formula  space group  case  method  work function [eV]
Pr2Zn6Ge3  P-62m  (10-10) surface, ending in Ge over Pr  r²SCAN  3.41
MgAg5(131) surface  Cmmm, #65  -  r²SCAN  4.32
ZrMnP(001) surface  Pnma, #62  terminated by Zr over P  r²SCAN  3.58
BaZn2Bi2(10-11) surface  P-3m1, #164  thickness t = 10.8 Å  optPBE-vdW  3.79